Simulation summary

According to r²SCAN shifted to the HSE06 gap, cubic Ru₂Sb₂O₇ (Fd3̄m, no. 227) has a refractive index at long wavelengths of 6.48, an electronic permittivity of 42.0, a refractive index at 589 nm of 0.45, an onset of direct absorption at 1 per μm of 0.77 eV, a calculated onset above band gap of 0.15 eV and an onset of direct absorption at 10 per μm of 0.81 eV.
According to r²SCAN+U shifted to the HSE06 gap, monoclinic vanadium(IV) oxide (C2/c, no. 15) has a refractive index at long wavelengths of 2.31, an electronic permittivity of 5.35, a refractive index at 589 nm of 2.61, a birefringence at long wavelengths of 0.180, a birefringence at 589 nm of 0.289 and an onset of direct absorption at 1 per μm of 2.25 eV. As measured, VO2 (P21/c) has a refractive index of 2.59 and an electronic permittivity of 9.7.
According to r²SCAN+U shifted to the HSE06 gap, monoclinic USrK₂Cl₈ (P2/m, no. 10) has a refractive index at long wavelengths of 1.61, an electronic permittivity of 2.59, a refractive index at 589 nm of 1.63, a birefringence at long wavelengths of 0.045, a birefringence at 589 nm of 0.049 and a Abbe number of 36.
According to r²SCAN+U shifted to the HSE06 gap, orthorhombic Cr₂YSrO₈ (F222, no. 22) has a refractive index at long wavelengths of 2.20, an electronic permittivity of 4.84, a refractive index at 589 nm of 1.39, a birefringence at long wavelengths of 0.064, a birefringence at 589 nm of 1.023 and an onset of direct absorption at 1 per μm of 1.73 eV.
According to r²SCAN+rVV10 shifted to the HSE06 gap, monoclinic C₁₂H₁₃NO (P2₁, no. 4) has a refractive index at long wavelengths of 1.84, an electronic permittivity of 3.38, a refractive index at 589 nm of 1.94, a birefringence at long wavelengths of 0.359, a birefringence at 589 nm of 0.444 and a Abbe number of 7.8.
At the r²SCAN+rVV10 shifted to the HSE06 gap level, monoclinic PaLa₂Cs₂Se₆ (C2/m, no. 12) shows a refractive index at long wavelengths of 2.13, an electronic permittivity of 4.53, a refractive index at 589 nm of 2.29, a birefringence at long wavelengths of 0.145, a birefringence at 589 nm of 0.267 and an onset of direct absorption at 1 per μm of 2.18 eV.
According to r²SCAN+U shifted to the HSE06 gap, orthorhombic ULi₂O₃ (Cmmm, no. 65) has a refractive index at long wavelengths of 1.94, an electronic permittivity of 3.77, a refractive index at 589 nm of 2.01, a birefringence at long wavelengths of 0.210, a birefringence at 589 nm of 0.260 and an onset of direct absorption at 1 per μm of 2.96 eV.
According to r²SCAN+rVV10 shifted to the HSE06 gap, monoclinic BiAgSr₂S₄ (P2/m, no. 10) has a refractive index at long wavelengths of 2.61, an electronic permittivity of 6.79, a refractive index at 589 nm of 2.84, a birefringence at long wavelengths of 0.145, a birefringence at 589 nm of 0.277 and an onset of direct absorption at 1 per μm of 2.32 eV.
At the r²SCAN+rVV10 shifted to the HSE06 gap level, monoclinic C₁₀H₁₄CoN₈O₂ (C2/m, no. 12) shows a refractive index at long wavelengths of 1.62, an electronic permittivity of 2.61, a refractive index at 589 nm of 1.63, a birefringence at long wavelengths of 0.211, a birefringence at 589 nm of 0.227 and a Abbe number of 49.
According to r²SCAN+rVV10 shifted to the HSE06 gap, rhombohedral AuRbCsBr (R3m, no. 160) has a refractive index at long wavelengths of 1.87, an electronic permittivity of 3.50, a refractive index at 589 nm of 1.96, a birefringence at long wavelengths of 0.010, a birefringence at 589 nm of 0.025 and a Abbe number of 12.
According to r²SCAN+U shifted to the HSE06 gap, monoclinic MnCaP₄O₁₂ (C2/c, no. 15) has a refractive index at long wavelengths of 1.58, an electronic permittivity of 2.49, a refractive index at 589 nm of 1.59, a birefringence at long wavelengths of 0.022, a birefringence at 589 nm of 0.023 and a Abbe number of 75.
At the r²SCAN+U+rVV10 shifted to the HSE06 gap level, CsHgCrBr6 (P312) shows a refractive index at long wavelengths of 1.90, an electronic permittivity of 3.62, a refractive index at 589 nm of 1.99, a birefringence at long wavelengths of 0.055, a birefringence at 589 nm of 0.073 and a Abbe number of 13.